## RbBaCO3F (P-6m2)
r²SCAN results
electron mass (in the ab plane): 0.61 m_e
electron mass (along c): 0.56 m_e

## KCa2Ta3O10 (P4/mmm)
r²SCAN results
electron mass (in the ab plane): 0.30 m_e

## NpBa4S6 (R-3c)
r²SCAN+rVV10 results
electron mass (in the ab plane): 9.3 m_e
electron mass (along c): 1.8 m_e

## GeP7 (P21/c)
r²SCAN results
electron mass (at 5° from a): 0.64 m_e
electron mass (along b): 0.66 m_e
electron mass (at 5° from the normal to the ab plane): 1.0 m_e